amorphous silicon magnesium oxynitride (Mg/(Si+Mg) = 0.37, N/(N+O) = 0.21); r2SCAN (remark: a learned potential made the glass); form. energy: -2.478 eV per atom
a-Al0.68Ta0.25Si0.07O1.78; r2SCAN (remark: a learned potential made the glass); form. energy: -3.047 eV per atom
amorphous silicon aluminum tantalum oxynitride (Al/(Si+Al+Ta) = 0.29, Ta/(Si+Al+Ta) = 0.29, N/(N+O) = 0.29); r2SCAN (remark: a learned potential made the glass); form. energy: -2.348 eV per atom
a-Se0.358Ge0.23Sb0.22Te0.192; r2SCAN+D3 (remark: a learned potential made the glass); form. energy: -0.089 eV per atom
a-Se0.495Ge0.3Si0.15S0.055; r2SCAN+D3 (remark: a learned potential made the glass); form. energy: -0.232 eV per atom
a-Se0.56As0.36Si0.08; r2SCAN+D3 (remark: a learned potential made the glass); form. energy: -0.114 eV per atom